Calculated properties

r2SCAN gives a (100)-oriented surface of ordered Hf0.875Zr0.125O2 in P-1 (terminated by 2 O over 2 O and Hf2O2) a γ_surf of 1.7 J m-2.

r2SCAN gives Rb2LiNp3O12 in R-3m a Np–O nearest-neighbor distance of 1.81 Å, a Li–O nearest-neighbor distance of 2.08 Å and a Rb–O nearest-neighbor distance of 3.23 Å.

HSE06 with independent particles, at long wavelengths gives MgMo2S4 in P-1 (wavelength: 193) a long-wavelength refractive index (HSE06-IPA) of 3.31 and a zero-frequency IPA birefringence from the HSE06 band structure of 0.794.

r2SCAN+rVV10 gives ordered Sr0.5Ca0.5Po in R-3m an n-type DOS effective mass of 0.93 m0, a conduction band effective density of states N_c at 300 K of 2.2e+19 cm⁻³, an energy distance from the lowest conduction band to the next of 1.69 eV, an effective mass of a hole (m*_h) of 0.57 m0, a m_h* (DOS) of 0.83 m0 and a VB effective density of states at 300 K of 1.9e+19 cm⁻³.

r2SCAN with spin–orbit coupling gives Cs3VCl6·4H2O in Immm a net spin magnetization of 0.05 T.

r2SCAN predicts that YCo2P2 in P4/nmm has a Co–P nearest-neighbor distance of 2.20 Å and an Y–P nearest-neighbor distance of 2.94 Å.

LDA gives Nb4Al2CN in P-3m1 an average DOS within approximately ±0.4 eV of the Fermi level of 0.377 states/eV per atom.

PBEsol gives Ca2OPo in P4/nmm an electron effective mass m* of 0.31 m0.

r2SCAN gives La3InO6 in Cmc2_1 an energy offset between the first and second valence bands of 0.00 eV.

HSE06 predicts that a film of AgGaSe2(103) (I-42d) on AgInS2(103) (I-42d), lattice match 4 (remark: not checked against measurements) has a valence band step from AgInS2 to AgGaSe2 of 0.35 eV and a conduction band step from AgInS2 to AgGaSe2 of 0.29 eV.

r2SCAN+U shifted to the HSE06 gap gives K2MnCl2F2 in I4/mmm a photon energy at which the direct absorption coefficient reaches 1 μm⁻¹ of 6.12 eV, a theoretical blueshift of the absorption onset from the bandgap of 0.54 eV, a photon energy at which the direct absorption coefficient reaches 10 μm⁻¹ of 7.28 eV, an optical absorption coefficient for vertical transitions at a wavelength of 589 nm of 0.00 per μm and an ideal solar cell efficiency η (thickness L = 0.5 μm, direct absorption) of 0.0 %.

r2SCAN+U predicts that Ti2NbO6 in P-31m has a Nb–O nearest-neighbor distance of 2.00 Å and a Ti–O nearest-neighbor distance of 2.00 Å.